Computed values

HSEsol+SOC run on TaRuN₂ (P321, #150) finished: atomic volume = 10.7 A^3/atom
EAM (force field) run on ordered Mo₀.₇₅W₀.₂₅Au₂ (Imm2, #44) finished: atomic volume = 17.4 A^3/atom